DFT results

tetragonal C2SiTi (P-4m2) by GGA-PBEsol (remark: doubtful: the gap is so narrow that the bands may be inverted) -> m_e* 0.43 mₑ
monoclinic LaMgO6RuSr (Pc) by r²SCAN -> m_e* 22.00 mₑ
LiBa2CuH6 (Fm-3m) by r²SCAN -> m_e* 0.50 mₑ
triclinic C14H15N5O (P-1) by r²SCAN+rVV10 -> m_e* 17.00 mₑ